LaRuP (space group P6_3/mmc); TM; cell volume (Z = 2) 120.8 Å³; volume per atom 20.14 Å³
AuAg (space group P-6m2); TPSS; unit cell volume 34.58 Å³; number of atoms in the cell 2
Ca3NTl (space group Pm-3m); PET-OMAD-S (machine-learned potential); cell volume 115.9 Å³; number of formula units Z 1; volume per atom 23.18 Å³
Cu2Sb-type Mn2Sb; r2SCAN meta-GGA; unit-cell volume 113.6 Å³; number of atoms in the cell 6
BaLaCuS3 (space group Pnma); r²SCAN+rVV10; volume of the unit cell (24 atoms) 623.0 Å³
Hg2Ge2P3As (space group C2); DFT-LDA; cell volume 364.0 Å³; number of atoms in the cell 16; volume per atom 22.75 Å³
Ir3S8 (space group R-3); r2SCAN meta-GGA; unit cell volume (hexagonal axes) 551.4 Å³; number of atoms in the cell 33
Sn4Pb4SeSTe6 (space group P-1); DFT (PBEsol); cell volume 488.5 Å³; number of formula units Z 1
Li5Mn3Cr2O10 (space group P-1); r²SCAN+U; volume of the unit cell (Z = 1) 178.6 Å³; volume per atom 8.930 Å³
Ca2Au5Ga2 (space group P4/mmm); r2SCAN meta-GGA; volume of the conventional unit cell (Z = 1) 180.5 Å³
beta-tridymite SiO2 (space group P63/mmc); PBE+D3(BJ); cell volume V (12 atoms) 206.9 Å³
In2ScAlN4 (space group Cm); PET-MAD-S 1.6 (machine-learned potential); cell volume V 222.3 Å³; number of formula units Z 2
HgSc2Se2Te2 (space group C2); DFT (PBEsol); conventional cell volume 442.8 Å³; number of atoms in the cell 14
InCuSn (space group I4/mmm); DFT (PBE); unit-cell volume (12 atoms) 263.8 Å³; volume per atom 21.99 Å³
AlB5P6 (space group P-62m); GFN1-xTB (tight binding); volume of the unit cell (Z = 1) 208.8 Å³
PbFe12O19 (space group P6_3/mmc); HSE06 hybrid DFT; conventional cell volume 691.2 Å³; number of formula units Z 2